AcPdSbH in P3m1
functional: r2SCAN meta-GGA
electric field gradient Vzz at Sb: -9.59 ×10²¹ V/m²
electric field gradient asymmetry η at the antimony nucleus: 0.00
magnitude of the Sb quadrupole coupling constant: 126 MHz
highest NQR transition frequency for Sb: 37.8 MHz
electric field gradient Vzz at H: 0.34 ×10²¹ V/m²
electric field gradient asymmetry η at the hydrogen nucleus: 0.00

Ba2 Pt5 Si1 in I4mm
functional: r2SCAN meta-GGA
electric field gradient Vzz at Ba: 18.5 ×10²¹ V/m²
electric field gradient asymmetry η at the barium nucleus: 0.24
magnitude of the Ba quadrupole coupling constant: 105 MHz
highest NQR transition frequency for Ba: 53.2 MHz